| compound | symmetry | case | theory | minimum optical phonon frequency ω_min at the Γ point (imaginary modes negative) [cm⁻¹] |
|---|---|---|---|---|
| orthorhombic Hf₂SSeTe₂ | Imm2 | - | r²SCAN | 43.18 |
| kotulskite (PdTe) | P6₃/mmc | -2.25% [0001] uniaxial strain, lateral dimensions fixed | r²SCAN | 71.92 |